Task: estimate the r2SCAN+rVV10 result for Ga2Se5 (I4/m).
Answer: bulk/shear modulus ratio 1.12, longitudinal speed of sound 3.56 km s⁻¹, shear-wave speed c$_s$ 2.28 km s⁻¹, Debye velocity 2.50 km s⁻¹, Debye characteristic temperature 257 K and minimum phonon thermal conductivity 0.54 W/mK

Q: What does r2SCAN give for Ga$_2$LaMgPd$_2$ (P$\bar{3}$m1) (remark: metallic, and in good metals electrons carry most of the heat)?
A: The bulk/shear modulus ratio is 2.63, the longitudinal speed of sound is 4.30 km s⁻¹, the shear-wave speed c$_s$ is 2.16 km s⁻¹, the Debye velocity is 2.42 km s⁻¹, the Debye characteristic temperature is 266 K and the minimum phonon thermal conductivity is 0.66 W/mK.